Computed values

thallium fluoride-I (space group P4/nmm, tetragonal)
functional: hybrid DFT (HSE06)
p-type Fermi surface complexity factor calculated with the HSE06 hybrid functional: 19.6
HSE06 hole effective mass along the lightest direction: 1.48 m_e
maximum effective mass of holes over all directions with the HSE06 hybrid functional: 3.21 m_e
min[E_VB1(k) − E_VB2(k)] for the top two valence bands near the VBM (HSE06): 0.26 eV
assured valence-band Fermi surface complexity factor N_v*K* from HSE06: 19.6
assured HSE06 hole DOS effective mass: 13.11 m_e